r²SCAN gives Ca1 Ge3 Sr1 in Cmcm a Drude plasma frequency of 3.40 eV, a vF,rms of 5.84 ×10⁵ m/s, a product of electrical resistivity ρ and carrier mean free path λ of 26.6 ×10⁻¹⁶ Ω m², a minimum plasma energy ħω_p of 2.33 eV, a maximum Drude plasma frequency of 4.18 eV and a figure of merit ρλ along the optimal transport axis of 18.8 ×10⁻¹⁶ Ω m².